DFT results

## CsSc4RuS4 [R-3m, #166]
r2SCAN results
remark: the magnetic order is undecided
net moment per formula unit: 0.39 μB

## Au2CoSn [F-43m, #216]
r2SCAN results
remark: another spin order may be lower
net moment per formula unit: 1.95 μB

## Bi12AlO20 [I23]
r2SCAN results
net moment per formula unit: 0.00 μB

## CaC2O5 [Fdd2]
PBE results
net moment per formula unit: 0.00 μB

## MnIn2Cl4 [I4/mmm, #139]
r2SCAN+U+rVV10 results
net moment per formula unit: 0.00 μB

## Li3TlP2 [I-42d]
r2SCAN results
net moment per formula unit: 0.00 μB

## TbMgIn [P-62m]
r2SCAN results
remark: 4f moments left out
net moment per formula unit: 0.00 μB

## V3Sn [Pm-3n]
r2SCAN results
net moment per formula unit: 0.00 μB

## MgHf3Re2 [P4/mmm, #123]
r2SCAN results
net moment per formula unit: 0.00 μB

## Ta4Ni2B [Fd-3m, #227]
PBE results
net moment per formula unit: 0.00 μB

## CrTiBr6 [C2/c, #15]
r2SCAN+U+rVV10 results
net moment per formula unit: 0.00 μB

## Fe2Al3 [I4/mmm, #139]
PBEsol results
remark: doubtful
net moment per formula unit: 0.22 μB

## Li6BeF8 [Fm-3m, #225]
HSE06 results
net moment per formula unit: 0.00 μB

## ScVCoB6 [P2/m, #10]
r2SCAN results
net moment per formula unit: 0.00 μB

## arsenous iodide [P212121, #19]
r2SCAN+D4 results
net moment per formula unit: 0.00 μB

## BaSn2O2(OH)2 [P21/m]
r2SCAN+rVV10 results
net moment per formula unit: 0.00 μB

## CsCoO2 [P4/nmm]
HISS results
remark: not the ground state
net moment per formula unit: 4.0 μB

## CoPt6Ni5 [Cmmm]
r2SCAN results
net moment per formula unit: 9.10 μB

## potassium hexafluorovanadate(V) [P42/mcm, #132]
r2SCAN results
net moment per formula unit: 0.00 μB

## Fe2NiZnP [P4/mmm, #123]
LDA results
remark: not the ground state
net moment per formula unit: 3.33 μB

## diyttrium triselenide [Immm, #71]
r2SCAN+rVV10 results
net moment per formula unit: 0.00 μB

## CoNi4Zn2Si8 [R-3m, #166]
PBEsol results
net moment per formula unit: 0.00 μB

## CrNi3Sb4 [P-3m1]
r2SCAN results
net moment per formula unit: 3.67 μB

## La2CoP2Se [P-6m2, #187]
PBEsol results
remark: another spin order may be lower
net moment per formula unit: 3.0 μB